| Compound | Symmetry | Theory | Remark | Highest Γ-point phonon frequency [cm-1] |
|---|---|---|---|---|
| CaSc2Se4 | #10 | r²SCAN+rVV10 | without LO-TO splitting | 299 |